Simulation summary

compound	symmetry	method	result
kotulskite (palladium monotelluride)	-	r2SCAN+rVV10	cell volume 85.72 Å³; number of formula units Z 2
BaBe₂P₂	I4/mmm	LAK	cell volume (10 atoms) 184.5 Å³